DFT results

## tetragonal Sn2MoO6 [P4_2/mnm], (101) facet, top layer O, then Sn, O, O and Mo, from the bulk band edges
r2SCAN+U results
surface electron affinity χ: 3.68 eV

## orthorhombic TbCo2In [Pmma]
r2SCAN results
remark: 4f moments left out
volume scaling exponent of the magnetic moment: 0.55
bulk modulus under hydrostatic loading: 96.2 GPa

## tetragonal BaCaMg [I4mm], neutral V_Mg, 27-atom cell, from the pure elements
PBEsol results
defect formation energy: 0.69 eV

## tetragonal BaPd2InSn [P4/nmm]
r2SCAN results
free-carrier plasma frequency: 4.33 eV
Fermi-surface rms average of vF: 6.30 ×10⁵ m/s
electrical resistivity times electron MFP: 17.0 ×10⁻¹⁶ Ω m²
minimum unscreened plasma frequency: 2.42 eV
plasma frequency along the direction where it is highest: 5.02 eV
ρλ along the most favorable axis: 12.8 ×10⁻¹⁶ Ω m²

## orthorhombic Ca2Au3Si [Pmm2]
r2SCAN results
Fermi-level density of states g(EF) in the presence of SOC: 0.37 per eV per atom

## cubic CsRbTe [F-43m]
LDA results
lowest ω_opt(Γ) (< 0 if imaginary): 70.27 cm⁻¹

## cubic CuCr5S8 [F-43m]
r2SCAN results
PDOS(EF) of copper 3d orbitals per eV per atom of Cu: 0.13
PDOS(EF) of chromium 3d orbitals per eV per atom of Cr: 0.53
PDOS(EF) of sulfur 3p orbitals per eV per atom of S: 0.22

## triclinic La4Mn3TiO12 [P-1]
r2SCAN+U results
magnetisation μ0M: 0.60 T

## rhombohedral CuZnF6 [R-3]
r2SCAN results
λ_dip (reflectance): 480 nm
reflectance at the dip: 31 %

## monoclinic Sr4GeTeI2 [P2/m]
r2SCAN+rVV10 results
energy above the convex hull: 19 meV/atom
E_coh per atom: 3.67 eV atom⁻¹
volumetric mass density: 4.40 g/cm3
formation energy with SOC: -1.503 eV atom⁻¹

## MgNH [P6/m]
r2SCAN results
ε(0): 6.7

## orthorhombic Pb3SnSeTe2S [Pmm2], -1.6% biaxial strain in the (001) plane
HSE06 results
remark: doubtful: the cell may not be fully relaxed
cell length c: 8.953 Å
volumetric mass density: 7.627 g/cm3
average nearest-neighbor distance: 3.022 Å
d_min(Se–first shell): 2.975 Å
longest Se bond length in the first coordination shell: 3.108 Å
strain along the (001) plane normal: 0.768 %

## trigonal RbTlWCl6 [P-31c]
r2SCAN+U+rVV10 shifted to the HSE06 gap results
refractive index n (λ → ∞): 1.93
clamped-ion dielectric permittivity ε(∞): 3.72
index of refraction n for 589 nm light: 2.03
Δn(λ → ∞): 0.044
589 nm birefringence: 0.021
optical absorption edge at 1 μm⁻¹ (direct transitions only): 2.49 eV

## Al23O7 [P3m1]
PBEsol results
mean atomic volume: 13.4 Å^3/atom

## trigonal RbMnGaF6 [P312]
r2SCAN+U results
principal component of the electric field gradient at the rubidium site: -4.00 ×10²¹ V/m²
EFG asymmetry (Rb): 0.00
abs(CQ) for Rb: 12.9 MHz
maximum rubidium nuclear quadrupole resonance (NQR) frequency: 6.46 MHz
principal component of the electric field gradient at the manganese site: 2.67 ×10²¹ V/m²
EFG asymmetry (Mn): 0.00

## ZrPtNi4 [F-43m]
PBEsol+DMFT results
max. long-lived d moment (PM state): 0.156 Bohr magnetons
largest equal-time local magnetic moment of any d shell: 1.026 Bohr magnetons

## film of rock-salt MgO(100) on trigonal Ge2Sb2Te5(0001)
r2SCAN+rVV10 results
ideal work of separation (W_sep): 0.32 J/m2
minimum interfacial distance: 3.39 Å
interfacial dipole: -0.06 eV

## hexagonal KZnAs [P6_3/mmc]
r2SCAN+rVV10 results
volumetric mass density: 3.87 g/cm3
energy relative to competing phases: -100 meV/atom
E_coh per atom: 2.48 eV atom⁻¹

## Fe2Pd6Ag [C2/m]
r2SCAN results
modulus of rigidity: 51.9 GPa
E-modulus: 141 GPa
negative ratio of transverse to axial strain: 0.36
volumetric mass density: 10.8 g/cm3
bulk modulus under hydrostatic loading: 166 GPa
universal anisotropic index: 1.5

## VNiZn [I4mm]
r2SCAN results
C_abs/V of a small sphere in water (400–700 nm): 12 μm²/μm³
C_abs/V of a small sphere in water (700–1350 nm): 5.0 μm²/μm³

## monoclinic Rb2Cu2PuTe4 [C2/m]
r2SCAN+rVV10 results
Fermi-level density of states g(EF) in the presence of SOC: 0.48 per eV per atom

## orthorhombic FeTi6N4 [Cmcm]
r2SCAN results
ΔEf: -1.49 eV atom⁻¹

## melt-quenched amorphous Al25.6Ti7.5Si4.5O62.4
r2SCAN+rVV10 results
remark: a learned potential made the glass
gravimetric density: 3.263 g/cm3
E-modulus: 139.425 GPa
mean cation coordination number: 4.729
mean bond length ⟨d⟩: 1.825 Å
formation energy: -3.195 eV atom⁻¹

## trigonal ordered Rb0.5Na0.5ZnP [P-3m1]
vdW-DF results
remark: doubtful: it includes the strain energy of another functional's geometry
ΔEf: -0.51 eV atom⁻¹